Formula  Space group  Case  Functional  Remark  Result
SrMnSbF  P4/nmm  -  r²SCAN  -  paramagnetic Curie temperature θp -1950 K
monoclinic IrSb₂  P2₁/c  at T = 300 K  r²SCAN  -  median MFP of heat-carrying phonons 96 nm; median vg of heat-carrying phonons 2.3 km/s; median lifetime of heat-carrying phonons 39 ps
tetragonal Ag₄Cl₂IBr  I-4  -  PET-OMAD-S (machine-learned potential)  -  polycrystalline transverse sound velocity 0.852 km/s; elastic-constant Debye temperature TD 94.89 K
rhombohedral dimolybdenum trioxide (Mo₂O₃)  R-3c  temperature: 300  HSE06  without scattering by spins, k-mesh untested  largest principal value of the lattice thermal conductivity tensor at 300 K (HSE06, phonon BTE) 17.64 W m⁻¹ K⁻¹; isotopically pure mean κL at 300 K (HSE06, BTE) 9.66 W m⁻¹ K⁻¹; a-axis lattice thermal conductivity at 300 K (BTE, HSE06) 5.33 W m⁻¹ K⁻¹; lattice thermal conductivity along the b axis at 300 K from the Boltzmann transport equation with HSE06 5.33 W m⁻¹ K⁻¹; lattice part of the thermal conductivity parallel to c at 300 K (Boltzmann transport theory, HSE06 hybrid DFT) 17.64 W m⁻¹ K⁻¹
triclinic FeSi₄P₄  P1  -  r²SCAN  -  elastic constant C44 96.7 GPa; elastic constant C55 123 GPa; elastic constant C66 117 GPa; elastic constant C14 -7.0 GPa; elastic constant C15 4.6 GPa; elastic constant C16 7.4 GPa
orthorhombic WCoCu  Imm2  -  PBEsol  -  polycrystalline transverse sound velocity 2.694 km/s; elastic-constant Debye temperature TD 390.3 K
Y2Pd4InGa3  P-4m2  -  r²SCAN  -  CIELAB lightness 79; a* value 5; CIELAB b* (+ yellow, − blue) 16; C*ab 17
orthorhombic CrSI  Pmmn  -  r2SCAN+rVV10  -  electron effective mass me* along the b direction 0.28 m_0; electron effective mass along a 5.0 m_0; conduction-band effective mass along c 24 m_0
orthorhombic MgIrIn₄  Pmma  -  r²SCAN  -  width of the hyperbolic region 0.00 eV; avg. Im ε_inter for λ from 800 to 2500 nm 32
tetragonal VCo₄Ga₃  I4/mmm  (1 0 0) facet, 8.0 Å thick layer  PBEsol  -  vacuum work function 4.88 eV
rhombohedral Cr₂Fe₃Ge₂  R3m  -  r²SCAN  -  elastic constant C11 249 GPa; elastic constant C12 88.7 GPa; elastic constant C13 57.8 GPa; elastic constant C33 166 GPa; elastic constant C44 51.6 GPa; elastic constant C14 37.8 GPa
monoclinic Cs₅BiMo₄O₁₆  C2/c  H interstitial defect  r2SCAN with HSE06 band edges  -  ZPL (h⁺ capture at q = 0) 3.07 eV; dFC (hole capture, initial charge state 0) 1.26 eV; mean phonon energy ħω for hole capture at q = 0 72 meV; classical energy barrier for hole capture by multiphonon emission at charge 0 0.65 eV; peak emission energy Eem for hole capture at charge 0 (if radiative) 1.81 eV; photoluminescence linewidth at 300 K for recombination of a valence-band hole with the defect in charge state 0 0.75 eV
orthorhombic CuPtO₂  Pmmm  -  r2SCAN+U  -  absorption cross section per particle volume (C_abs/V) for a small sphere immersed in water, 400 to 700 nm 28 μm²/μm³; absorption cross section per particle volume (C_abs/V) for a small sphere immersed in water, 700 to 1350 nm 4.4 μm²/μm³
orthorhombic Ca₂AuZn₃  Fmmm  -  r²SCAN  -  mean Bader basin volume V_Bader of Ca 14.3 Å3; mean Bader basin volume V_Bader of Au 32.1 Å3; mean Bader basin volume V_Bader of Zn 23.2 Å3
Zr4RuRh3  I4/mmm  -  r²SCAN  -  electric field gradient (EFG) Vzz at zirconium nuclei 1.85 ×10²¹ V/m²; quadrupole asymmetry parameter for zirconium 0.31; magnitude of e²qQ/h at the Zr site 7.88 MHz; highest Zr NQR frequency 2.32 MHz; electric field gradient (EFG) Vzz at ruthenium nuclei 0.50 ×10²¹ V/m²; quadrupole asymmetry parameter for ruthenium 0.00
monoclinic K₂TlAgF₆  P2₁/c  -  r²SCAN  -  occupation n_3p per K atom 6.0; band center ε_3p − E_VBM of occupied K states -11.96 eV; occupation n_6s per Tl atom 0.7; band center ε_6s − E_VBM of occupied Tl states -6.73 eV; occupation n_6p per Tl atom 0.5; band center ε_6p − E_VBM of occupied Tl states -4.56 eV
cubic Cs₄NaCd₃F₁₂  Im-3m  -  r²SCAN  -  quadrupole asymmetry parameter for cadmium 0.00
monoclinic YAgSnS₃  C2/m  -  r²SCAN  -  energy offset between the first and second valence bands 0.39 eV
double perovskite calcium magnesium tungstate  -  electrons  HSE06 + spin-orbit coupling  -  Seebeck coefficient α for a doping density of 1e+18/cm³ at 300 K -571 μV K⁻¹; Seebeck coefficient α for a doping density of 1e+19/cm³ at 300 K -374 μV K⁻¹; Seebeck coefficient α for a doping density of 1e+20/cm³ at 300 K -197 μV K⁻¹; Seebeck coefficient α for a doping density of 1e+21/cm³ at 300 K -109 μV K⁻¹
orthorhombic Ag₂SnGeS₄  Pmn2₁  F substitutional on S, 4b position, fractional coordinates 0.2, 0.19, 0.59, optimal growth conditions for forming the defect  r2SCAN with HSE06 band edges  further charges may be stable  formation energy E_f of the defect with charge +1 for a Fermi level at the top of the valence band -0.17 eV; formation energy E_f of the defect with charge -1 for a Fermi level at the top of the valence band 2.38 eV
RbMgRuCl6  P312  -  r2SCAN+rVV10 shifted to the HSE06 gap  -  refractive index extrapolated to infinite wavelength 1.76; high-frequency relative permittivity 3.11; RI at 589 nm 1.84; Δn (long-wavelength limit) 0.037; Δn(589 nm) 0.092; direct-transition absorption onset at α = 1 × 10⁴ cm⁻¹ 2.20 eV
Be2NpI8  C2/m  -  r2SCAN+rVV10  -  electric field gradient (EFG) Vzz at beryllium nuclei -0.33 ×10²¹ V/m²; quadrupole asymmetry parameter for beryllium 0.15; magnitude of e²qQ/h at the Be site 0.423 MHz; highest Be NQR frequency 0.212 MHz
monoclinic Cu₁₀In₇  C2/m  (0 1 0) facet  r²SCAN  -  γ_surf 1.10 J m⁻²
Ba3PuO6  P21/c  -  r2SCAN+U  -  energy above the convex hull 0.0 meV per atom; density ρ 6.84 g/cc